First-principles data

Cs5NiO2(O2)2 in P1 (temperature: 300) was studied in r²SCAN+U (remark: without scattering by spins), where its lattice thermal conductivity along the most conductive direction at 300 K (BTE, r2SCAN+U) equals 2.52 W/(m·K), its directionally averaged isotopically pure lattice thermal conductivity κ_lat at 300 K from the Boltzmann transport equation with r²SCAN+U equals 1.29 W/(m·K), its BTE-calculated LTC along the a axis at 300 K using r2SCAN+U equals 2.52 W/(m·K), its lattice contribution to the thermal conductivity along b at 300 K (Peierls–Boltzmann equation, r2SCAN with a Hubbard U correction) equals 0.56 W/(m·K) and its c-axis lattice thermal conductivity at 300 K from the Boltzmann transport equation with r2SCAN+U equals 0.43 W/(m·K).